Calculated properties

Q: What does HSE06 give for Zn2GeCl6 (Pna21)?
A: The volume of the unit cell is 1213 Å³, the number of atoms in the cell is 36 and the volume per atom is 33.69 Å³.

Task: estimate the vdW-DF-cx result for Mg2Ge2PAs3 (C2).
Answer: unit cell volume 395.6 Å³ and number of atoms in the cell 16

Q: What does r2SCAN0 give for δ-AlO(OH) (Pmn21)?
A: The conventional cell volume is 55.44 Å³ and the number of formula units Z is 2.

Q: What does r2SCAN+rVV10 give for K2PdH3 (Immm)?
A: The cell volume V (Z = 2) is 198.5 Å³ and the volume per atom is 16.54 Å³.

Task: estimate the r²SCAN result for Ta2Cu (P4/nmm).
Answer: unit-cell volume 95.82 Å³, number of formula units Z 2 and volume per atom 15.97 Å³

Task: estimate the r²SCAN result for Na3GaS3 (P21/c).
Answer: unit-cell volume (Z = 4) 626.9 Å³

Task: estimate the PBE result for CsZrCl3 (P63/mmc).
Answer: unit-cell volume (10 atoms) 304.7 Å³ and volume per atom 30.47 Å³

Task: estimate the HSE06 result for Pd3Cd (R-3m).
Answer: volume of the unit cell (hexagonal axes, 12 atoms) 191.7 Å³